Simulation summary

| Crystal | Symmetry | Method | ρ [g/cm³] | Energy relative to the most stable decomposition products [meV atom⁻¹] | Energy of cohesion [eV per atom] | Density of states at the Fermi energy [per eV per atom] |
|---|---|---|---|---|---|---|
| BiBa₂ | I4/mmm | r²SCAN+rVV10 | 6.04 | 20 | 3.34 | 0.41 |